DFT results

triclinic GdAg₂₄InRh₆F₄₈ [P-1, no. 2] | r²SCAN | volume of the unit cell 1127 Å³ | number of formula units Z 1
monoclinic CoTeI [C2/m, no. 12] | LDA+U | unit-cell volume 290.7 Å³ | number of formula units Z 4